Computed values

According to r2SCAN meta-GGA, NiTi₂ in I4/mmm, tetragonal has a shear elastic modulus of 65.2 GPa, a Young's modulus E of 171 GPa, a Poisson's ratio (μ) of 0.31, a density of 5.92 g/cm3, an incompressibility K of 152 GPa and a Ranganathan–Ostoja-Starzewski anisotropy index of 0.39.

According to r2SCAN meta-GGA, RbCuAlP₂O₈ in P2₁/c, monoclinic has a shear elastic modulus of 39.4 GPa, a Young's modulus E of 98.0 GPa, a Poisson's ratio (μ) of 0.24, a density of 3.69 g/cm3, an incompressibility K of 60.7 GPa and a Ranganathan–Ostoja-Starzewski anisotropy index of 0.48.